Computed values

1. triclinic WNb2Ta2Ti4 (P-1): r2SCAN cell volume 156.1 Å³, number of atoms in the cell 9, volume per atom 17.34 Å³
2. monoclinic Bi2KCsO4 (C2): r2SCAN+D3(BJ) volume of the conventional unit cell 343.5 Å³, number of atoms in the cell 16
3. trigonal SnTaHfSe6 (P3m1): r2SCAN+D3(BJ) conventional cell volume 220.0 Å³, number of formula units Z 1
4. Na2SeO4 (Fddd): LDA unit cell volume (56 atoms) 741.1 Å³